Formula & Space group & Case & Theory & Result \\
\hline
VNi & P4/mmm & - & DFT-r2SCAN & electronic DOS in a window of about ±0.4 eV centered on the Fermi energy 0.890 states/eV per atom \\
Sc₄SiGe₃ & P1̄ & P-1 order with 50% unlike pairs & DFT-r2SCAN & electronic DOS in a window of about ±0.4 eV centered on the Fermi energy 0.478 states/eV per atom; ΔE relative to the Cm configuration -0.432 meV/atom \\
Cu₃ZnTe₄ & P4̄3m & neutral point defect Oᵢ, 32-atom cell & DFT-HSE06 & electronic DOS in a window of about ±0.4 eV centered on the Fermi energy 0.428 states/eV per atom \\
TaW₂S₄Se₂ & Cm & neutral point defect V_S (site 2 of 4), 27-atom cell & rVV10 & electronic DOS in a window of about ±0.4 eV centered on the Fermi energy 0.374 states/eV per atom \\
W₂Nb₂Si₇Ge & I4mm & - & DFT-HSE06 & electronic DOS in a window of about ±0.4 eV centered on the Fermi energy 0.193 states/eV per atom \\
Ba₈LaYC₁₀ & P4 & on the lattice of Ba8LaYO10 & DFT-r2SCAN & electronic DOS in a window of about ±0.4 eV centered on the Fermi energy 0.924 states/eV per atom \\
Ca₃YLu₂Ni₆ & Cmmm & on the lattice of Ca3YLu2Rh6 & HSE12 & electronic DOS in a window of about ±0.4 eV centered on the Fermi energy 0.425 states/eV per atom \\
HfNbCr₄ & F4̄3m & - & DFT-PBEsol & electronic DOS in a window of about ±0.4 eV centered on the Fermi energy 0.792 states/eV per atom \\
TiW2Mo4Al & R-3m & neutral W-on-Ti antisite, 32-atom cell & DFT-r2SCAN & electronic DOS in a window of about ±0.4 eV centered on the Fermi energy 0.732 states/eV per atom \\
Sn₄S₆SeTe & P3m1 & on the lattice of Zr4S6SeTe & r2SCAN+rVV10 & electronic DOS in a window of about ±0.4 eV centered on the Fermi energy 0.149 states/eV per atom \\
Ba₂MgZnN & P4/mmm & - & revTPSS & electronic DOS in a window of about ±0.4 eV centered on the Fermi energy 0.670 states/eV per atom \\
GdPd2Ga3 & P6/mmm & - & PBEsol+SOC & electronic DOS in a window of about ±0.4 eV centered on the Fermi energy 0.524 states/eV per atom; maximum local spin moment 6.753 μB; largest single-atom μ_orb (magnitude) 0.056 μB \\
Zr₂CuTe₄ & I4₁/amd & point defect Li_Cu, 1 in 4 & DFT-r2SCAN & electronic DOS in a window of about ±0.4 eV centered on the Fermi energy 0.474 states/eV per atom \\
TiPd₄Al₃ & R3̄m & point defect Zn_Al (site 1 of 2), 1 in 12 & DFT-r2SCAN & electronic DOS in a window of about ±0.4 eV centered on the Fermi energy 0.482 states/eV per atom \\
Sc₃PTe & P1̄ & neutral point defect V_Sc (site 3 of 3), 30-atom cell & DFT-r2SCAN & electronic DOS in a window of about ±0.4 eV centered on the Fermi energy 0.763 states/eV per atom \\
Mg₆Hf₂ZrIn₃ & C2/m & at 6 GPa & r2SCAN+rVV10 & electronic DOS in a window of about ±0.4 eV centered on the Fermi energy 0.389 states/eV per atom \\